| formula | space group | case | method | remark | result |
|---|---|---|---|---|---|
| Nb3Se2 | R-3m | - | BEEF-vdW | - | wavenumber of the lowest-lying optical phonon at the Brillouin zone centre (negative if imaginary) -81.26 cm-1 |
| Au2HgGeTe4 | I-42m | - | DFT (PBEsol) | - | wavenumber of the lowest-lying optical phonon at the Brillouin zone centre (negative if imaginary) 18.55 cm-1 |
| InAl2B2N5 | Imm2 | - | DFT (PBEsol) | - | wavenumber of the lowest-lying optical phonon at the Brillouin zone centre (negative if imaginary) 134.4 cm-1 |
| L12 FePd3 | - | under an applied pressure of 7.5 GPa | DFT (PBEsol) | - | wavenumber of the lowest-lying optical phonon at the Brillouin zone centre (negative if imaginary) 147.3 cm-1 |
| B2 NiMn | - | +3% [111] uniaxial strain | MEAM (force field) | - | wavenumber of the lowest-lying optical phonon at the Brillouin zone centre (negative if imaginary) 282.2 cm-1 |
| YAg2Zn2 | I4/mmm | +2.4% (110) biaxial strain | DFT (PBEsol) | - | wavenumber of the lowest-lying optical phonon at the Brillouin zone centre (negative if imaginary) 90.58 cm-1 |
| ZnO | P3m1 | -1.2% (0001) biaxial strain | hybrid DFT (HSE06) | - | wavenumber of the lowest-lying optical phonon at the Brillouin zone centre (negative if imaginary) 58.62 cm-1 |
| HfCuGe | P63/mmc | - | hybrid DFT (HSE06) | - | wavenumber of the lowest-lying optical phonon at the Brillouin zone centre (negative if imaginary) 60.33 cm-1 |
| AgInSiTe4 | I-4 | - | DFT (r2SCAN) | - | wavenumber of the lowest-lying optical phonon at the Brillouin zone centre (negative if imaginary) 42.17 cm-1; in-plane (⊥ c) lattice thermal conductivity at room temperature 2.187 W/mK |
| Pb2CuO2F2 | I4/mmm | - | DFT (PBEsol) | - | wavenumber of the lowest-lying optical phonon at the Brillouin zone centre (negative if imaginary) -42.93 cm-1 |
| CsKS | F-43m | - | PET-OMat-S+D3(BJ) (machine-learned potential) | - | wavenumber of the lowest-lying optical phonon at the Brillouin zone centre (negative if imaginary) 93.25 cm-1 |
| La2Pd2PBiO2 | P4mm | - | SevenNet-0 (machine-learned potential) | doubtful: it relaxed to a cell whose proportions differ from the given one's by over 8% | wavenumber of the lowest-lying optical phonon at the Brillouin zone centre (negative if imaginary) 42.34 cm-1 |